Computed values

Compound & Symmetry & Case & Functional & Remark & Result \\
\hline
Cl7 Fe1 Te1 & P1 & - & TPSSh & - & total magnetic moment per atom 0.56 μB per atom \\
indium gallium aluminum oxide InGa$_{2}$AlO$_{6}$ & C2/c & (001) surface, 10.4 Å thick layer & DFT (r2SCAN) & - & surface IP 6.90 eV \\
AuF & Pnma & at 600 K & r2SCAN+rVV10 & - & 50% quantile of the κ$_{L}$-weighted phonon frequency distribution for a 100 nm grain size 65 cm^-1; 90% quantile of the κ$_{L}$-weighted phonon frequency distribution for a 100 nm grain size 176 cm^-1 \\
bismuth indium sulfide BiInS$_{3}$ & P2$_{1}$/m & In on the Bi site (In$_\text{Bi}$), at the defect's most favorable μ limit & r2SCAN+rVV10 with HSE06 band edges & further charges may be stable & defect formation energy E^f for a mid-gap Fermi level 0.16 eV \\